Simulation summary

compound, space group, functional, refractive index extrapolated to infinite wavelength, clamped-ion dielectric permittivity ε(∞), refractive index at 589 nm, long-wavelength Δn, double refraction for 589 nm light, ν_d
RbCrCl₃, P1̄, r2SCAN+U+rVV10 shifted to the HSE06 gap, 1.71, 2.94, 1.74, 0.044, 0.048, 41